DFT results

## RbTaOBr4 (C2)
r2SCAN+rVV10 results
hole density of states mass: 4.5 m_e
effective density of valence states at 300 K: 2.4e+20 per cm³
distance to the next valence band: 0.01 eV

## RbBr·H$_2$O (Pmma, #51)
r2SCAN+rVV10 results
hole density of states mass: 3.9 m_e
effective density of valence states at 300 K: 1.9e+20 per cm³
distance to the next valence band: 0.05 eV

## PuVCl$_5$ (P2$_1$/m, #11)
r2SCAN+U+rVV10 results
hole density of states mass: 8.0 m_e
effective density of valence states at 300 K: 5.6e+20 per cm³
distance to the next valence band of its spin: 0.00 eV

## C$_7$H$_7$ClCuN (P2$_1$/c, #14)
r2SCAN+rVV10 results
hole density of states mass: 5.8 m_e
effective density of valence states at 300 K: 3.5e+20 per cm³
distance to the next valence band: 0.00 eV

## LiI·H2O (Pmma)
r2SCAN+rVV10 results
hole density of states mass: 2.5 m_e
effective density of valence states at 300 K: 1e+20 per cm³
distance to the next valence band: 0.00 eV

## GeSbTe (Pnna)
r2SCAN+rVV10 results
hole density of states mass: 3.0 m_e
effective density of valence states at 300 K: 1.3e+20 per cm³
distance to the next valence band: 0.00 eV